{"compound": "AuNiO2 (gold nickel oxide)", "space_group": "#194", "method": "HSE06", "mean atomic volume [Å^3/atom]": 11.5}
{"compound": "ZrBeSi (zirconium beryllium silicide)", "space_group": "#194", "method": "r2SCAN", "electric field gradient Vzz at Zr [×10²¹ V/m²]": -0.70, "asymmetry parameter of the electric field gradient at Zr": 0.00, "magnitude of CQ(Zr) [MHz]": 2.99, "Zr NQR frequency ν_NQR (highest line) [MHz]": 0.898, "electric field gradient Vzz at Be [×10²¹ V/m²]": -0.01, "electric field gradient Vzz at Si [×10²¹ V/m²]": 0.64}
{"compound": "Nb4V2Si5 (niobium vanadium silicide)", "space_group": "#72", "method": "r2SCAN", "G-modulus [GPa]": 130, "Young's modulus E [GPa]": 322, "Poisson ratio (ν)": 0.24, "calculated density [g/cm3]": 6.35, "inverse volume compressibility [GPa]": 203, "universal anisotropy factor AU": 0.08}
{"compound": "Ni4AlGe", "space_group": "Pmc21", "method": "r2SCAN", "CIE 1976 lightness": 79, "CIELAB a*": 2, "CIE 1976 b* coordinate": 9, "C*ab": 9}
{"compound": "Mo2FeGaN (molybdenum iron gallium nitride)", "space_group": "#123", "method": "r2SCAN", "CIE 1976 lightness": 81, "CIELAB a*": -2, "CIE 1976 b* coordinate": 6, "C*ab": 6}
{"compound": "AlScCaSiO6", "space_group": "#14", "method": "r2SCAN", "formation energy [eV/atom]": -3.45}
{"compound": "ZnPdGaO4 (zinc palladium gallium oxide)", "space_group": "#12", "method": "r2SCAN", "free-carrier plasma frequency [eV]": 0.24, "r.m.s. Fermi speed [×10⁵ m/s]": 1.01, "ρ·λ [×10⁻¹⁶ Ω m²]": 963, "min. plasma freq. [eV]": 0.21, "ωp,max [eV]": 0.26, "product of resistivity and electron mean free path along the most favourable axis [×10⁻¹⁶ Ω m²]": 752}
{"compound": "Rb3TcH6 (rubidium technetium hydride)", "space_group": "#225", "method": "PBEsol+DMFT", "maximum PM-phase persistent d-shell moment [μB]": 2.098, "largest instantaneous d-electron local moment [μB]": 2.375}
{"compound": "SrNiMnGe2", "space_group": "I-4m2", "system": "-0.5% biaxial strain in the (110) plane", "method": "MACE-MPA-0 (machine-learned potential)", "mean atomic volume [Å^3/atom]": 18.6}
{"compound": "Mg30CoHfO32 (magnesium cobalt hafnium oxide)", "space_group": "#123", "method": "r2SCAN+U", "average volume of magnesium atoms by Bader partitioning [Å3]": 4.5, "average volume of cobalt atoms by Bader partitioning [Å3]": 11.0, "average volume of hafnium atoms by Bader partitioning [Å3]": 11.4, "average volume of oxygen atoms by Bader partitioning [Å3]": 14.0}
{"compound": "AgK5O2Cl2", "space_group": "#65", "method": "r2SCAN+rVV10", "mean atomic volume [Å^3/atom]": 24.6}
{"compound": "β-V3S", "system": "dilute substitutional yttrium on the vanadium site", "method": "r2SCAN", "dissolution enthalpy under solute-saturated conditions [eV]": 3.86, "ΔV [Å³ per solute atom]": 14.9}
{"compound": "Sr2Rh3Ir2B4 (strontium rhodium iridium boride)", "space_group": "#65", "method": "r2SCAN", "formation energy [eV/atom]": -0.64}
{"compound": "Y3MgAl8", "space_group": "R3m", "method": "r2SCAN", "mean atomic volume [Å^3/atom]": 19.8}
{"compound": "AgHf4N3", "space_group": "R-3m", "method": "HSE06", "phonon mean free path at 50% cumulative lattice thermal conductivity at 300 K (BTE, HSE06) [nm]": 18.1, "proportion of heat-carrying phonon scattering due to 4-phonon interactions at 300 K (Peierls-Boltzmann equation, HSE06 hybrid functional) [%]": 16.0, "HSE06 isotope effect P = κ_pure/κ_nat − 1 on the lattice thermal conductivity at 300 K [%]": 3.37}
{"compound": "La2Pd4AgSb3 (lanthanum palladium silver antimonide)", "space_group": "#115", "method": "r2SCAN", "resistivity–mean free path product along the worst axis [×10⁻¹⁶ Ω m²]": 63.2}
{"compound": "Y-Sc-Au compound Y2ScAu3", "space_group": "#123", "method": "r2SCAN", "free-carrier plasma frequency [eV]": 5.13, "r.m.s. Fermi speed [×10⁵ m/s]": 6.28, "ρ·λ [×10⁻¹⁶ Ω m²]": 12.3, "min. plasma freq. [eV]": 4.44, "ωp,max [eV]": 5.45, "product of resistivity and electron mean free path along the most favourable axis [×10⁻¹⁶ Ω m²]": 10.8}
{"compound": "Rb3LiPu2Se6", "space_group": "C2/m", "method": "r2SCAN+rVV10", "magnetisation μ0M [T]": 0.26}
{"compound": "Ta-Rh compound TaRh2", "space_group": "#12", "method": "r2SCAN", "formation energy [eV/atom]": -0.60}
{"compound": "Ti-Ag compound Ti2Ag3", "space_group": "#129", "method": "r2SCAN", "bare intraband plasma frequency ħω_p [eV]": 2.89, "smallest principal value of unscreened ħω_p [eV]": 1.76, "lowest-energy plasmon [eV]": 10.76, "plasmonic quality factor −ε1/ε2 at 633 nm": 0.15, "solar-weighted absorptance of an optically thick sample [%]": 45, "visible transmittance T_vis at a film thickness of 10 nm [%]": 27}
{"compound": "Sc-Pt-Ga compound ScPt9Ga2", "space_group": "#123", "method": "r2SCAN", "abs. cross section per particle volume (small sphere in water, 400–700 nm) [μm²/μm³]": 8.9, "abs. cross section per particle volume (small sphere in water, 700–1350 nm) [μm²/μm³]": 4.3}
{"compound": "Pb2ZrTiO6 (lead zirconium titanium oxide)", "space_group": "#107", "method": "r2SCAN", "ab-plane hole mass [mₑ]": 0.47, "effective hole mass along the crystallographic c axis [mₑ]": 1.1}
{"compound": "MgAl2Se4 (magnesium aluminum selenide)", "space_group": "#121", "method": "HSE06", "K0 [GPa]": 39}
{"compound": "Pt-Ga-Sn compound Pt2GaSn", "space_group": "#43", "method": "MACE-MPA-0 (machine-learned potential)", "polycrystalline shear modulus in the Voigt-Reuss-Hill approximation [GPa]": 31.78, "E_VRH [GPa]": 86.79, "νH": 0.365, "longitudinal wave velocity of the polycrystalline aggregate [km s⁻¹]": 3.443, "aggregate shear-wave velocity VS [km s⁻¹]": 1.585, "Debye temperature ΘD from the average sound velocity [K]": 199.3}